Formula & Space group & Case & Method & Remark & Result & observed \\
\hline
RbIn2ClBr2 & I4/mmm, no. 139 & - & r²SCAN+SOC & - & calculated electronic band gap 2.02 eV & - \\
silver iodide-IV & - & - & r²SCAN+rVV10 & - & Pugh ratio (K/G) 2.74; P-wave velocity VP 2.04 km/s; transverse sound velocity 1.01 km/s; average sound velocity 1.14 km/s; Debye temperature (ΘD) 108 K; theoretical minimum κL 0.23 W m-1 K-1 & AgI (B3, F-43m): transverse speed of sound 0.86 km/s (polycrystal); AgI (phase not stated): longitudinal speed of sound 2.29 km/s (298 K), Debye temperature 135 K (300 K) \\
K5BiO5 & C2/c & - & r²SCAN shifted to the HSE06 gap & - & refractive index at 589 nm for light polarized at 42° to a 1.78; real part of the refractive index for E ∥ b at 589 nm 1.81; refractive index at 24° from [001] at a wavelength of 589 nm 1.84 & - \\
MnFeSn4 & I422, no. 97 & - & PBEsol+DMFT at 600 K with a fixed double counting & - & proportion of states on the magnetic ions at the poorer edge of the DMFT band gap, defined as 0 if the gap is absent or set by a broad band 0.00 %; average long-lived magnetic moment of the Mn atoms from DMFT 2.82 Bohr magnetons & - \\
ordered Mg0.2Hg0.8Te & P3m1, no. 156 & - & r²SCAN+rVV10 & - & mercury 5d density of states at the Fermi energy per eV per mercury atom 0.001; tellurium 5s density of states at the Fermi energy per eV per tellurium atom 0.00; tellurium 5p density of states at the Fermi energy per eV per tellurium atom 0.007 & - \\
LaGaTiO5 & C2/c, no. 15 & - & r²SCAN & - & avg. Bader charge (La) 2.22 e; avg. Bader charge (Ga) 1.91 e; avg. Bader charge (Ti) 2.38 e; avg. Bader charge (O) -1.30 e & - \\
Sc6Sn2S & P-3m1, no. 164 & - & SevenNet-0 (machine-learned potential) & - & ΔHf -0.81 eV/atom & - \\
CsDyZnSe3 & Cmcm & - & r²SCAN & 4f moments left out & net spin moment 0.00 μ_B/atom & - \\
(10-10)-oriented AgMnSe2 surface & P-3m1, no. 164 & 9.8 Å thick layer & GGA-PBEsol & - & work function Φ 5.13 eV & - \\
CaLaPdGe2 & C2/m & - & r²SCAN & - & absorption cross section per particle volume (C_abs/V) for a small sphere immersed in water, 400 to 700 nm 16 μm²/μm³; absorption cross section per particle volume (C_abs/V) for a small sphere immersed in water, 700 to 1350 nm 6.0 μm²/μm³ & - \\
SrPdP6 & C2/m & - & r²SCAN & - & V/N 21.7 Å^3/atom & - \\
InGa5Bi6 & P3m1, no. 156 & constrained to the InGa5Sb6 lattice & GGA-PBEsol & without LO-TO splitting & highest phonon wavenumber at q = 0 (without LO–TO splitting) 205 cm^-1 & - \\